crystal, space group, case, method, remark, result
ZnCr2SnO6, "R3, no. 146", -, r2SCAN+U, -, Curie transition temperature 34 K; T_MFA 51 K; Θ_CW 51 K; spin-wave bandwidth 20 meV; spin wave stiffness D 17 meV Å²; exchange stiffness constant 0.39 pJ/m
Mg3Pt12Zn, "P4/mmm, no. 123", -, DFT (r2SCAN), -, ε_2 at 0.5 eV excluding the intraband (Drude) term 42; ε_2 at 0.75 eV excluding the intraband (Drude) term 33; ε_2 at 1 eV excluding the intraband (Drude) term 38; ε_2 at 1.25 eV excluding the intraband (Drude) term 37; ε_2 at 1.5 eV excluding the intraband (Drude) term 31; ε_2 at 2 eV excluding the intraband (Drude) term 24
BaCO3, "R3m, no. 160", free carriers (electrons), HSE06 with spin–orbit coupling, -, S at carrier concentration 1e+18 cm⁻³ and T = 900 K -692 uV/K; S at carrier concentration 1e+19 cm⁻³ and T = 900 K -494 uV/K; S at carrier concentration 1e+20 cm⁻³ and T = 900 K -300 uV/K; S at carrier concentration 1e+21 cm⁻³ and T = 900 K -134 uV/K
Ba2TbWO6, "C2/m, no. 12", -, r2SCAN+U shifted to the HSE06 gap, 4f levels left out, calculated absorption onset relative to the band gap 1.69 eV; direct absorption onset at α = 10 μm⁻¹ 2.65 eV; α_direct at λ = 589 nm 0.29 per μm; theoretical maximum power conversion efficiency of a 0.5 μm thick solar cell from direct absorption 8.2 %
TiW, "Cmmm, no. 65", -, DFT (r2SCAN), -, elastic modulus c11 291 GPa; elastic modulus c12 171 GPa; elastic modulus c13 138 GPa; elastic modulus c22 319 GPa; elastic modulus c23 167 GPa; elastic modulus c33 249 GPa
Ti3VIr2, P-3m1, -, DFT (r2SCAN), -, magnetization 0.13 T; Fermi-level spin polarization -74 %
Mg3Ga2Se6, "R3, no. 146", -, DFT (r2SCAN), -, E_f -1.09 eV atom⁻¹
FeRuIr4, "Cmc2_1, no. 36", -, DFT (r2SCAN), -, Fe-projected spin moment magnitude from a calculation with spin-orbit coupling 3.12 μ_B
SbSiTe3, "R-3, no. 148", free carriers (electrons), r2SCAN with spin–orbit coupling, "The undoped crystal's own electrons and holes change the coefficient by 10 μV/K or more up to 10¹⁸ per cm³ at 600 K and up to 10¹⁹ at 900 K, and the second set's often at heavier doping and lower temperature too. Those values hang on the gap, and on giving electrons and holes the same relaxation time. r2SCAN usually makes a gap too narrow. HSE06 gives these bands a gap of 0.66 eV", max. power factor/τ (T = 300 K) 12 ×10¹⁰ W/(m K² s); max. power factor/τ (T = 600 K) 29 ×10¹⁰ W/(m K² s); max. power factor/τ (T = 900 K) 40 ×10¹⁰ W/(m K² s)
Zr4CuAl, "P4/mmm, no. 123", -, DFT (r2SCAN), -, shear modulus of elasticity 41 GPa; modulus of elasticity in tension 108 GPa
CdZn4O5, "P2_1, no. 4", -, DFT (r2SCAN), -, crystallographic density D_x 6.00 g/cm^3; energy above the convex hull of competing phases 19 meV per atom; E_coh 3.66 eV atom⁻¹
HfSi2(021) [Cmcm] on top of InVO4(112) [Cmcm], -, -, r2SCAN+rVV10, this method failed a lab check: work of separation, work of interfacial separation 1.39 J/m2